DFT results

compound, space group, case, theory, remark, result
beta-Ga₂Se₃, -, "Se(Ga), site 4a at 0.03 0.25 0.5", DD-RSH-CAM, further charges may be stable, trap level E_t − E_v (1-/2-) 2.14 eV; trap depth E_c − E_t (1-/2-) 0.38 eV; trap level E_t − E_v (2-/3-) 2.29 eV; trap depth E_c − E_t (2-/3-) 0.23 eV
zirconium tritelluride (101̄)/sodium magnesium fluoride (010) interface, -, -, r2SCAN+rVV10, this method failed a lab check: work of separation, work per unit area to separate the interface into two free surfaces 0.299 J/m^2
NbIrCo₂, #123, -, N12, -, lowest optical phonon frequency at Γ (imaginary shown as negative) 140.5 cm⁻¹
Mg₂As₂Te₂Se₃, #164, "temperature: 600, carriers: electrons, doping: 19", DFT-r2SCAN, -, electron mobility μ_e at 600 K along the second-highest-mobility axis (AMSET) 47 cm²/Vs; Fröhlich scattering fraction for electrons in the impurity-free crystal at 600 K 95 %; electron POP scattering rate at 600 K (undoped crystal) 126.4 per ps; AMSET-calculated mobility at 600 K for an electron concentration of 10¹⁹ cm⁻³ 31 cm²/Vs; electrical conductivity at an electron concentration of 10¹⁹ cm⁻³ and 600 K (AMSET) 50 S/cm; AMSET power factor at 600 K and optimal electron doping along the most favourable axis 28.7 μW/(cm K²)
WPt, #51, -, DFT-r2SCAN, -, phonon energy at which the cumulative resistivity at 77 K reaches 50% of its total 16 meV
CsNbO₃, #99, -, OFR2, -, calculated band-gap energy 1.69 eV
NaLiWCl6, P-31c, -, r2SCAN+U, -, hole eff. mass (ab plane) 7.0 mₑ; hole effective mass along the c axis 25 mₑ
CuAg₂Al, #139, -, DFT (LDA), -, density of states N(E) averaged over approximately E_F ± 0.2 eV 0.278 states/eV per atom
KMnBi, #129, -, r2SCAN+rVV10, -, elastic stiffness C11 58.6 GPa; elastic stiffness C12 6.1 GPa; elastic stiffness C13 15.7 GPa; elastic stiffness C33 37.7 GPa; elastic stiffness C44 10.7 GPa; elastic stiffness C66 21.1 GPa
AuCd-type MoPt, -, -0.8% biaxial strain in the (010) plane, DFT-r2SCAN, -, lowest optical phonon frequency at Γ (imaginary shown as negative) 96.61 cm⁻¹
GaAl3N4, Cm, "C on N's site, site 2a at 0.44 0 0.76", r2SCAN with HSE06 band edges, -, acceptor ionization energy (0/1-) 1.67 eV; trap depth E_c − E_t (0/1-) 3.22 eV
BaMg, Fd-3m, -, WC, -, density of states N(E) averaged over approximately E_F ± 0.2 eV 0.364 states/eV per atom